DFT results

With r²SCAN+U, we obtain for Ca2V5O14 (space group No. 1) a calculated min. direct gap of 1.47 eV.